{"compound": "ZrTi2InC", "space_group": "#123", "method": "DFT-r2SCAN", "interband ε2 (3 eV)": 17, "interband ε2 (5 eV)": 11}
{"compound": "CuMn5S8", "space_group": "#216", "method": "r²SCAN with spin–orbit coupling", "spin magnetisation [T]": 0.46}
{"compound": "Rb3Dy2YS6", "space_group": "#12", "method": "r²SCAN+rVV10", "hole mass (along b) [m_e]": 0.66, "hole mass (along a) [m_e]": 0.66, "hole mass (normal to the ab plane) [m_e]": 4.5}
{"compound": "CaRh2SiP", "space_group": "I4mm", "method": "DFT-r2SCAN", "volume [Å³/atom]": 16.1}
{"compound": "La6Si2Te3S", "space_group": "#12", "method": "r²SCAN+rVV10", "elastic constant (C46) [GPa]": -10.4}
{"compound": "(110)-oriented Y3AuZn2 surface", "space_group": "#123", "system": "film 10.0 angstroms in thickness", "method": "r²SCAN-L", "work function [eV]": 3.46}
{"compound": "CuP2CrSe6", "space_group": "#5", "method": "rev-vdW-DF2", "net magnetic moment [μB/atom]": 0.30}
{"compound": "CaAu2O4", "space_group": "#88", "method": "r²SCAN with spin–orbit coupling", "undoped Seebeck coefficient with scattering by density of states (900 K) [μV/K]": -650}
{"compound": "BaAu2SnS4", "space_group": "#50", "method": "DFT-r2SCAN", "net magnetic moment [μB/atom]": 0.00}
{"compound": "PbCdSSe", "space_group": "#186", "system": "lattice parameters set to HgCdSSe values", "method": "DFT-HSE06", "lowest optical phonon at the zone centre (negative if imaginary) [cm⁻¹]": -35.76}
{"compound": "FrTlS", "space_group": "#62", "method": "r²SCAN+rVV10", "quadrupole coupling size (S) [MHz]": 4.27, "highest NQR line (S) [MHz]": 2.14}
{"compound": "PtTe", "space_group": "R-3m", "method": "DFT-r2SCAN", "formation energy [eV/atom]": -0.24}